DFT (r2SCAN) gives CaSc2Co9 (space group R-3m) a Ca 3d projected DOS at the Fermi level (states/eV per Ca atom) of 0.22, a Sc 3d projected DOS at the Fermi level (states/eV per Sc atom) of 0.47 and a Co 3d projected DOS at the Fermi level (states/eV per Co atom) of 0.84.

DFT (r2SCAN) gives Pt12AgSb3 (space group P4/mmm) a Pt 5d projected DOS at the Fermi level (states/eV per Pt atom) of 0.47, an Ag 4d projected DOS at the Fermi level (states/eV per Ag atom) of 0.037, a Sb 5s projected DOS at the Fermi level (states/eV per Sb atom) of 0.013 and a Sb 5p projected DOS at the Fermi level (states/eV per Sb atom) of 0.13.

DFT (r2SCAN) gives Ac2Fe2Ge2N (space group C2/m) an Ac 6d projected DOS at the Fermi level (states/eV per Ac atom) of 0.27, an Ac 5f projected DOS at the Fermi level (states/eV per Ac atom) of 0.051, a Fe 3d projected DOS at the Fermi level (states/eV per Fe atom) of 0.29, a Ge 4s projected DOS at the Fermi level (states/eV per Ge atom) of 0.011, a Ge 4p projected DOS at the Fermi level (states/eV per Ge atom) of 0.12 and a N 2p projected DOS at the Fermi level (states/eV per N atom) of 0.052.

DFT (r2SCAN) predicts that La6Pt13Al4 (space group Im-3m) has a La 5d projected DOS at the Fermi level (states/eV per La atom) of 0.62, a La 4f projected DOS at the Fermi level (states/eV per La atom) of 0.056, a Pt 5d projected DOS at the Fermi level (states/eV per Pt atom) of 0.13 and an Al 3p projected DOS at the Fermi level (states/eV per Al atom) of 0.27.